First-principles data

[r2SCAN with HSE06 band edges] wurtzite BeSe (P63mc), Al on Be's site, in the growth that favours it most: formation energy with the Fermi level at midgap = 0.76 eV
[r2SCAN with HSE06 band edges] c-N4Zr3, v_N defect, in equilibrium with the host's decomposition products (remark: further charges may be stable): formation energy with the Fermi level at midgap = 1.87 eV
[r2SCAN with HSE06 band edges] O4PTb (No. 141), Tb_i defect, under the most favorable growth conditions for the defect: formation energy with the Fermi level at midgap = 6.37 eV
[r2SCAN with HSE06 band edges] beta-BH4Na (No. 137), H_i defect, in equilibrium with the host's decomposition products: formation energy with the Fermi level at midgap = 2.43 eV
[r2SCAN+rVV10 with HSE06 band edges] 2H-S2W (No. 194), Si_S defect, under the most favorable growth conditions for the defect: formation energy with the Fermi level at midgap = 2.48 eV
[r2SCAN with HSE06 band edges] MgCoBO4 (Pnma), Si on B's site, in the growth that favours it most: formation energy with the Fermi level at midgap = 1.03 eV
[r2SCAN with HSE06 band edges] MgO3Si (No. 61), v_O defect, 8c site at fractional coordinates (0.17, 0.2, 0.72), growth optimized for forming this defect (remark: further charges may be stable): formation energy with the Fermi level at midgap = 1.42 eV
[r2SCAN+rVV10 with HSE06 band edges] Br6SrTh (No. 51), v_Sr defect, under the most favorable growth conditions for the defect: formation energy with the Fermi level at midgap = 1.43 eV
[r2SCAN with HSE06 band edges] Al2CaO6Si (No. 9), N_O defect, Wyckoff position 4a at (0.4, 0.09, 0.63), chemical potentials most favourable to the defect (remark: further charges may be stable): formation energy with the Fermi level at midgap = 1.24 eV
[r2SCAN with HSE06 band edges] Ag3LaP2S8 (No. 15), Cl_S defect, Wyckoff site 8f, x = 0.14, y = 0.25, z = 0.31, optimal growth conditions for forming this defect (remark: further charges may be stable): formation energy with the Fermi level at midgap = 1.53 eV
[r2SCAN with HSE06 band edges] arsenopyrite-type RhSb2, O_Sb defect, 4e site at (0.16, 0.14, 0.83), most favorable growth conditions for the defect (remark: further charges may be stable): formation energy with the Fermi level at midgap = 2.61 eV
[r2SCAN with HSE06 band edges] CFK3O3 (No. 167), v_F defect, under the most favorable growth conditions for the defect: formation energy with the Fermi level at midgap = 0.05 eV